NaMoCl6 in R-3, +2% uniaxial strain along [0001] by SCAN → electronic DOS in a window of about ±0.2 eV centered on the Fermi energy 0.589 states/eV per atom, spin polarisation near the Fermi level 100 %, highest spin moment of any atom 0.955 μ_B
SnGe in P-3m1, trigonal by r²SCAN+SOC → electronic DOS in a window of about ±0.2 eV centered on the Fermi energy 0.185 states/eV per atom, ⟨v_F⟩ 4.302 10⁵ m/s
Fr2WOCl5 in I4mm, (100) surface, 14.3 Å film by HISS → electronic DOS in a window of about ±0.2 eV centered on the Fermi energy 0.525 states/eV per atom
ScCuSi in P63/mmc, hexagonal, +1.6% biaxial strain in the (0001) plane by LDA → electronic DOS in a window of about ±0.2 eV centered on the Fermi energy 0.500 states/eV per atom, energy difference ΔE with respect to the unstrained lattice 6.455 meV per atom, mean in-plane normal stress in the tension-positive convention 4.258 GPa
IrIn6 in P4/mmm, tetragonal by OFR2 (remark: doubtful) → electronic DOS in a window of about ±0.2 eV centered on the Fermi energy 0.492 states/eV per atom
TaTiVMo5 in I4mm by optPBE-vdW → electronic DOS in a window of about ±0.2 eV centered on the Fermi energy 0.702 states/eV per atom
PtAuGa in P63/mmc by rev-vdW-DF2 → electronic DOS in a window of about ±0.2 eV centered on the Fermi energy 0.345 states/eV per atom
Zr2NiSbP in P63/mmc, hexagonal, +3.6% biaxial strain in the (0001) plane by GGA-PBEsol → electronic DOS in a window of about ±0.2 eV centered on the Fermi energy 0.401 states/eV per atom, energy difference ΔE with respect to the unstrained lattice 22.58 meV per atom, mean in-plane normal stress in the tension-positive convention 5.669 GPa
Mo2CrPdN in P4/mmm, tetragonal by HSE06 (remark: doubtful) → electronic DOS in a window of about ±0.2 eV centered on the Fermi energy 0.437 states/eV per atom, spin polarisation near the Fermi level -8.53 %, highest spin moment of any atom 2.825 μ_B
Au2SnBi2(010) in P21/m, monoclinic, 4.3 Å film by GGA-PBEsol → electronic DOS in a window of about ±0.2 eV centered on the Fermi energy 0.243 states/eV per atom
Mo4B2SnGe in P-6m2, hexagonal by GGA-PBEsol → electronic DOS in a window of about ±0.2 eV centered on the Fermi energy 0.503 states/eV per atom, Hill-averaged shear modulus G_H 97.70 GPa, modulus of elasticity (Hill average) 253.0 GPa, stiffness matrix element C11 309.3 GPa, stiffness matrix element C12 125.1 GPa, stiffness matrix element C13 166.6 GPa
La2NiP2 in I4/mmm, tetragonal, +3% biaxial strain in the (100) plane, other dimensions held by MS2 → electronic DOS in a window of about ±0.2 eV centered on the Fermi energy 0.267 states/eV per atom
MnPdNiGa in I-4m2, tetragonal, +2% biaxial strain in the (001) plane by TASK → electronic DOS in a window of about ±0.2 eV centered on the Fermi energy 0.357 states/eV per atom, ⟨v_F⟩ 7.172 10⁵ m/s, spin polarisation near the Fermi level 2.20 %, highest spin moment of any atom 4.066 μ_B
TiRu4In in F-43m, cubic by MS-B86bl → electronic DOS in a window of about ±0.2 eV centered on the Fermi energy 1.070 states/eV per atom
LaRhSn3 in I4mm, tetragonal by rMS-RPBEl → electronic DOS in a window of about ±0.2 eV centered on the Fermi energy 0.357 states/eV per atom
BaEuAg2Cu2Ge4 in C222, orthorhombic by HSE06 → electronic DOS in a window of about ±0.2 eV centered on the Fermi energy 0.304 states/eV per atom, spin polarisation near the Fermi level 2.29 %, highest spin moment of any atom 6.946 μ_B
SrLa7 in Immm, (100) surface, 7.4 Å film by r²SCAN (remark: doubtful) → electronic DOS in a window of about ±0.2 eV centered on the Fermi energy 1.436 states/eV per atom
IrNiZn6 in Pmm2, orthorhombic by HSE06 → electronic DOS in a window of about ±0.2 eV centered on the Fermi energy 0.242 states/eV per atom
W2IrPt in Pmm2 by vdW-DF-cx → electronic DOS in a window of about ±0.2 eV centered on the Fermi energy 0.481 states/eV per atom, ⟨v_F⟩ 5.525 10⁵ m/s
CoNi3Sn2 in P-3m1, trigonal by HISS → electronic DOS in a window of about ±0.2 eV centered on the Fermi energy 0.437 states/eV per atom
Sc2Ni6B in Fm-3m, cubic, +2.4% uniaxial strain along [110], other dimensions held by LDA → electronic DOS in a window of about ±0.2 eV centered on the Fermi energy 0.661 states/eV per atom
MnFe3Ga4 in P4/mmm, tetragonal, on the lattice of MnFe3Al4 by LDA → electronic DOS in a window of about ±0.2 eV centered on the Fermi energy 0.973 states/eV per atom, spin polarisation near the Fermi level -58.52 %, highest spin moment of any atom 1.998 μ_B, MCA energy (positive for easy-axis anisotropy) 0.039 meV per atom, magnetocrystalline anisotropy energy density (positive for an easy axis) 0.546 MJ/m³, local orbital moment on the most magnetic species 0.044 μ_B
Ti2RuCu in Fm-3m by vdW-DF2 → electronic DOS in a window of about ±0.2 eV centered on the Fermi energy 0.922 states/eV per atom, ⟨v_F⟩ 2.738 10⁵ m/s
LaNiBi2 in P4/nmm, tetragonal by HSE06 → electronic DOS in a window of about ±0.2 eV centered on the Fermi energy 0.478 states/eV per atom